First-principles data

compound	space group	theory	remark	result
InGaGe2Te	C2221	r2SCAN+rVV10	-	density 5.48 g/cm³; energy above competing phases 45 meV/atom; cohesive energy 3.39 eV/atom
Mo2N3Y	P4/mmm, tetragonal	DFT (r2SCAN)	-	density 7.31 g/cm³; energy above competing phases 48 meV/atom; cohesive energy 5.97 eV/atom; states at Fermi level 0.33 per eV per atom
Be4HgSe5	Pna21, orthorhombic	DFT (r2SCAN)	-	density 5.48 g/cm³; energy above competing phases 34 meV/atom; cohesive energy 3.60 eV/atom
In2MgSe4	I-4, tetragonal	r2SCAN+rVV10	-	density 4.80 g/cm³; energy above competing phases 11 meV/atom; cohesive energy 3.47 eV/atom
LiCu5I6	P3m1	r2SCAN+rVV10	-	density 5.59 g/cm³; energy above competing phases 33 meV/atom; cohesive energy 2.92 eV/atom
Ba3CaPt2O9	C2/c	DFT (r2SCAN)	-	density 7.30 g/cm³
GeNb	P213, cubic	DFT (r2SCAN)	-	density 8.115 g/cm³; mean distance to the nearest neighbour 2.602 Å; lattice constant a 5.136 Å; mean distance from the Nb site to its 13 nearest neighbours 2.939 Å
Al2MoO6	P42/mnm, tetragonal	r2SCAN+rVV10	-	density 4.76 g/cm³; energy above competing phases 31 meV/atom; cohesive energy 6.17 eV/atom
AuBiO4	I-4, tetragonal	DFT (r2SCAN)	-	density 8.153 g/cm³; lattice constant a 6.225 Å; lattice constant c 4.940 Å
Ca2Ni	C2/m	r2SCAN+rVV10	-	density 2.69 g/cm³
non-crystalline Si23.9Ta10.8O46.4N18.9	-	a learned potential	-	density 4.206 g/cm³; number density 69.842 atoms/nm³; mean coordination of the cations 4.317
Se3Ti	Cmcm, orthorhombic	r2SCAN+D3(BJ)	-	density 5.404 g/cm³; mean distance to the nearest neighbour 2.453 Å; lattice constant a 5.312 Å; lattice constant b 18.56 Å; lattice constant c 3.550 Å; mean distance from the Se site to its first shell of neighbours 2.578 Å
Ba3SeSi3Sn	R3c, rhombohedral	r2SCAN+rVV10	-	density 4.42 g/cm³; energy above competing phases 82 meV/atom; cohesive energy 4.33 eV/atom
RbKNb2O6	P4/mmm	DFT (r2SCAN)	-	density 4.04 g/cm³; energy above competing phases 63 meV/atom; cohesive energy 5.84 eV/atom
amorphous Ta58Nb34Ti8 oxide	-	r2SCAN+rVV10	a learned potential made the glass	density 6.067 g/cm³; Young's modulus 81.947 GPa; mean coordination of the cations 5.576; mean bond length 1.952 Å; formation energy -2.967 eV/atom
CuCrTiO4	Cm	r2SCAN+U	-	density 4.94 g/cm³; energy above competing phases 64 meV/atom